[r2SCAN meta-GGA] Mg4SSeTe2 (space group P3m1): conventional cell volume (8 atoms) = 231.0 Å³
[PET-MAD-S 1.6 (machine-learned potential)] LiAg2BiSe4 (space group I-4): unit-cell volume = 439.9 Å³, number of atoms in the cell = 16
[SevenNet-0 (machine-learned potential)] NbNi7 (space group Fm-3m): volume of the conventional unit cell = 373.8 Å³, number of formula units Z = 4, volume per atom = 11.68 Å³
[r2SCAN meta-GGA] alpha-NaHg: cell volume (16 atoms) = 400.7 Å³, volume per atom = 25.05 Å³
[HSE06 hybrid DFT] SrLaAsSe (space group P21/m): unit cell volume = 243.4 Å³, number of formula units Z = 2, volume per atom = 30.42 Å³
[r2SCAN meta-GGA] V2MoRu (space group Fm-3m): unit cell volume (Z = 4) = 220.0 Å³
[HSE06+D3] (C4H4N2)(As4O6)2 (space group C2/m): volume of the conventional unit cell (Z = 2) = 916.2 Å³
[r2SCAN+rVV10] Sc3Ru2Au (space group Cmmm): unit cell volume (12 atoms) = 203.3 Å³